Simulation summary

With r2SCAN, we obtain for Ag$_3$O$_{12}$Rh$_4$Sr (Im$\bar{3}$, no. 204) a (V$_{xx}$ − V$_{yy}$)/V$_{zz}$ at the O site of 0.13, an O quadrupolar coupling constant C$_Q$ (absolute value) of 9.00 MHz and a highest-frequency O NQR line of 2.69 MHz.

With r2SCAN, we obtain for B$_2$CaLaPd$_2$Pt$_6$ (P6/mmm, no. 191) a (V$_{xx}$ − V$_{yy}$)/V$_{zz}$ at the B site of 0.00.

With r2SCAN, we obtain for Ga$_3$Ir$_4$La$_2$Mn (P$\bar{4}$m2, no. 115) a (V$_{xx}$ − V$_{yy}$)/V$_{zz}$ at the La site of 0.85, a La quadrupolar coupling constant C$_Q$ (absolute value) of 1.69 MHz, a highest-frequency La NQR line of 0.334 MHz, an electric field gradient V$_{zz}$ at Mn of 1.14 ×10²¹ V/m² and a (V$_{xx}$ − V$_{yy}$)/V$_{zz}$ at the Mn site of 0.00.

Calculations on Pt$_5$TaTi$_4$ (P4/mmm, no. 123) with r2SCAN yield a (V$_{xx}$ − V$_{yy}$)/V$_{zz}$ at the Ta site of 0.00.

With r2SCAN+rVV10, we obtain for AgCuGeHgSe$_4$ (I$\bar{4}$, no. 82) a (V$_{xx}$ − V$_{yy}$)/V$_{zz}$ at the Ag site of 0.00, an electric field gradient V$_{zz}$ at Cu of -1.76 ×10²¹ V/m², a (V$_{xx}$ − V$_{yy}$)/V$_{zz}$ at the Cu site of 0.00, a Cu quadrupolar coupling constant C$_Q$ (absolute value) of 9.39 MHz and a highest-frequency Cu NQR line of 4.69 MHz.

With r2SCAN, we obtain for IrCuGa (P-6m2) a (V$_{xx}$ − V$_{yy}$)/V$_{zz}$ at the Cu site of 0.00, an electric field gradient V$_{zz}$ at Ga of 7.42 ×10²¹ V/m² and a (V$_{xx}$ − V$_{yy}$)/V$_{zz}$ at the Ga site of 0.00.

Calculations on Y2Au2GeSi (P3m1) with r2SCAN yield a (V$_{xx}$ − V$_{yy}$)/V$_{zz}$ at the Ge site of 0.00, an electric field gradient V$_{zz}$ at Si of 0.29 ×10²¹ V/m² and a (V$_{xx}$ − V$_{yy}$)/V$_{zz}$ at the Si site of 0.00.

With r2SCAN, we obtain for HfIr$_3$Zn$_2$ (Cmmm, no. 65) a (V$_{xx}$ − V$_{yy}$)/V$_{zz}$ at the Hf site of 0.86.